Calculated properties

1. orthorhombic Be2ThB2O7 (No. 31): r2SCAN volume of the conventional unit cell (Z = 2) 201.6 Å³
2. monoclinic Al2Si2S5O (No. 8): PBEsol conventional cell volume 347.0 Å³, number of atoms in the cell 20
3. LiInCr4S8 (F-43m): r2SCAN volume of the conventional unit cell (Z = 4) 1057 Å³, volume per atom 18.88 Å³
4. Hf2Pt3 (I4/mmm): PBEsol volume of the conventional unit cell (10 atoms) 173.0 Å³, volume per atom 17.30 Å³
5. hexagonal LiBi intermetallic (No. 194): r2SCAN unit-cell volume (Z = 2) 92.50 Å³, volume per atom 23.12 Å³
6. tetragonal yttrium magnesium palladium oxide (Y2MgPdO5) (No. 131): r2SCAN cell volume 220.7 Å³, number of formula units Z 2, volume per atom 12.26 Å³
7. orthorhombic MoRuAl4 intermetallic (No. 65): r2SCAN volume of the unit cell (Z = 2) 173.4 Å³
8. rhombohedral Mg4AgZn3 intermetallic (No. 166): r2SCAN unit cell volume (hexagonal axes) 420.0 Å³, number of formula units Z 3
9. PbSi4C5 (R3m): PET-OMat-S (machine-learned potential) cell volume V (hexagonal axes) 358.1 Å³, number of atoms in the cell 30
10. cubic TiCoBi intermetallic (No. 216): r2SCAN unit-cell volume (12 atoms) 214.8 Å³, volume per atom 17.90 Å³
11. ZrPCl (P3m1): PET-OMAD-S+D3(BJ) (machine-learned potential) conventional cell volume 64.42 Å³, number of atoms in the cell 3
12. AgPt (P4/mmm): WC volume of the unit cell (2 atoms) 31.72 Å³